Within r2SCAN+U, rhombohedral manganese molybdenum oxide (Mn₃MoO₆) (space group R3) is found to have a unit cell volume (hexagonal axes, 30 atoms) of 341.1 Å³.
Within LDA, Hf3S4Se2 (space group P-3m1) is found to have a conventional cell volume (Z = 1) of 193.3 Å³.
tetragonal francium lanthanum telluride (FrLaTe₄) (space group P4/nbm) was studied in r2SCAN+rVV10, where its cell volume equals 479.5 Å³ and its number of formula units Z equals 2.
Within r2SCAN+rVV10, NaUCl6 (space group C2/m) is found to have a cell volume of 454.4 Å³ and a number of formula units Z of 2.
LaSiBO₅ stillwellite (space group P3₁) was studied in HSE, where its unit cell volume equals 276.2 Å³ and its number of atoms in the cell equals 24.
monoclinic copper uranium iodide (Cu₂UI₈) (space group C2/m) was studied in r2SCAN+rVV10, where its unit cell volume (Z = 2) equals 868.8 Å³.
hexagonal Au₂PdSn intermetallic (space group P6̄m2) was studied in MACE-MPA-0 (machine-learned potential), where its unit-cell volume equals 87.28 Å³ and its number of formula units Z equals 1.
Within HSE06+D3(BJ), C10H12Cl2AgN4O2 (space group P-1) is found to have a unit cell volume of 327.8 Å³, a number of formula units Z of 1 and a volume per atom of 10.57 Å³.
Mg4ZnSTe4 (space group P1) was studied in SevenNet-l3i5 (machine-learned potential), where its unit cell volume equals 311.0 Å³ and its number of formula units Z equals 1.
Within r2SCAN+rVV10, triclinic (C₆H₆O₂)(C₁₀H₂N₄) (space group P1̄) is found to have a volume of the unit cell (Z = 1) of 320.1 Å³.
orthorhombic AgPS₃ (space group Immm) was studied in vdW-DF3-opt2, where its volume of the unit cell (Z = 4) equals 458.2 Å³.
D022 ZrAl₃ was studied in r²SCAN, where its unit cell volume (8 atoms) equals 139.7 Å³.